Calculated properties

[r²SCAN+rVV10] glassy (ZrO₂)₀.₆₀₂(Al₂O₃)₀.₁₆₉(HfO₂)₀.₁₉₃(Nb₂O₅)₀.₀₃₆ (remark: a learned potential made the glass): electronic dielectric constant = 4.32, static relative permittivity = 20.0
[r²SCAN+rVV10] amorphous Al69Ti31 oxide (remark: a learned potential made the glass): electronic dielectric constant = 3.69, static relative permittivity = 13.8
[r²SCAN+rVV10] glassy Ge₄₇As₈Se₄₅ (at.%) (remark: a learned potential made the glass): electronic dielectric constant = 12.2, static relative permittivity = 22.5
[r²SCAN+rVV10] glassy (Al₂O₃)₀.₃₄₆(SiO₂)₀.₄₆₂(Y₂O₃)₀.₁₉₂ (remark: a learned potential made the glass): electronic dielectric constant = 2.87, static relative permittivity = 9.28
[r²SCAN+rVV10] a-Si0.37Y0.34Hf0.29O1.83 (remark: a learned potential made the glass): electronic dielectric constant = 3.36, static relative permittivity = 13.5
[r²SCAN+rVV10] glassy Si₃₈H₂₉C₂₁N₁₂ (2.510 g/cm3) (remark: a learned potential made the glass): electronic dielectric constant = 5.64, static relative permittivity = 9.09
[r²SCAN+rVV10] glassy Zr₀.₇La₀.₃O₁.₃₅N₀.₃₄ (remark: a learned potential made the glass): electronic dielectric constant = 5.18, static relative permittivity = 27.8
[r²SCAN+rVV10] glassy (ZrO₂)₀.₆₉₅(SiO₂)₀.₁₅₈(Al₂O₃)₀.₀₅₃(TiO₂)₀.₀₉₅ (remark: a learned potential made the glass): electronic dielectric constant = 4.13, static relative permittivity = 17.3
[r²SCAN+rVV10] glassy (HfO₂)₀.₆₆₇(Sc₂O₃)₀.₃₃₃ (remark: a learned potential made the glass): electronic dielectric constant = 4.37, static relative permittivity = 20.4
[r²SCAN+rVV10] amorphous Ge29Sb18S53 (remark: a learned potential made the glass): electronic dielectric constant = 8.89, static relative permittivity = 18.8